Simulation summary

Task: estimate the MS-B86bl result for hexagonal LuSc<sub>3</sub>N<sub>4</sub> [P-6m2, no. 187].
Answer: m<sub>e</sub>* 0.37 m₀

Task: estimate the HSE06 with spin–orbit coupling result for tetragonal Ca<sub>3</sub>W<sub>2</sub>N<sub>6</sub> [I4/mmm, no. 139].
Answer: intrinsic conductivity per unit relaxation time (σ/τ) at T = 300 K 83 ×10¹⁸ per Ω m s, intrinsic conductivity per unit relaxation time (σ/τ) at T = 600 K 84 ×10¹⁸ per Ω m s and intrinsic conductivity per unit relaxation time (σ/τ) at T = 900 K 85 ×10¹⁸ per Ω m s

Task: estimate the HSE06, of the electrons alone, at long wavelengths result for orthorhombic Sr<sub>2</sub>SnO<sub>4</sub> [Cmce, no. 64].
Answer: birefringence 0.018 and optical index n 1.868

Q: What does r2SCAN+U give for Cu2Mn3Cr(PO4)6 [P1]?
A: The hole effective mass m<sub>h</sub>* at 5° from the b* axis is 2.5 m₀, the m<sub>h</sub>* (19° from a) is 3.4 m₀ and the valence-band hole effective mass at an angle of 20° to c is 17 m₀.